Ta2RhSi2 (space group C2/m, no. 12) by r²SCAN -> states at Fermi level with spin-orbit coupling 0.31 per eV per atom, cohesive energy with spin-orbit coupling 6.59 eV/atom